Formula; Space group; Theory; Result
tetragonal thallium indium ditelluride; -; r2SCAN+rVV10; "lowest optical vibration at Γ 22 cm⁻¹; top vibration frequency 189 cm⁻¹"
trigonal TeSe; P3_221; r2SCAN+D4; "lowest optical vibration at Γ 47 cm⁻¹; highest vibration at Γ, with the longitudinal shift 186 cm⁻¹"
Rb4K6Tl5Cl15; C2/m; r2SCAN+rVV10; "lowest optical vibration at Γ 26 cm⁻¹; highest vibration at Γ, with the longitudinal shift 195 cm⁻¹; polar coupling factor 1/ε∞ − 1/ε0 0.246"
triclinic Mg5ScAl7Si5N18; P1; DFT (r2SCAN); "lowest optical vibration at Γ 123 cm⁻¹; highest vibration at Γ, with the longitudinal shift 1033 cm⁻¹; mean frequency of the polar vibrations 474 cm⁻¹"
monoclinic YSeCl; P2_1/m; r2SCAN+D4; "lowest optical vibration at Γ 48 cm⁻¹; highest vibration at Γ, with the longitudinal shift 266 cm⁻¹"
Re2O5(SO4)2; Pbcm; r2SCAN+rVV10; "lowest optical vibration at Γ -8 cm⁻¹; highest vibration at Γ, with the longitudinal shift 1425 cm⁻¹; least principal static permittivity 4.71"
BiCdO2I; Cmc21; r2SCAN+rVV10; "lowest optical vibration at Γ 60 cm⁻¹; highest vibration at Γ, with the longitudinal shift 579 cm⁻¹; least principal static permittivity 9.81"
triclinic scandium thiophosphate (ScPS4); P-1; r2SCAN+D4; "lowest optical vibration at Γ 96 cm⁻¹; highest vibration at Γ, with the longitudinal shift 630 cm⁻¹"
β-lead(II) oxide; Pbcm; r2SCAN+rVV10; "lowest optical vibration at Γ 57 cm⁻¹; highest vibration at Γ, with the longitudinal shift 534 cm⁻¹; least principal static permittivity 8.70"
demicheleite-(I) (BiSI); Pnma; r2SCAN+rVV10; "lowest optical vibration at Γ 27 cm⁻¹; highest vibration at Γ, with the longitudinal shift 300 cm⁻¹; mean frequency of the polar vibrations 49 cm⁻¹"
monoclinic Hg2Sb3Br; C2/c; r2SCAN+rVV10; "lowest optical vibration at Γ 22 cm⁻¹; highest vibration at Γ, with the longitudinal shift 186 cm⁻¹; mean frequency of the polar vibrations 52 cm⁻¹"
LiBeF3; Cc; r2SCAN+rVV10; "lowest optical vibration at Γ 84 cm⁻¹; highest vibration at Γ, with the longitudinal shift 1094 cm⁻¹"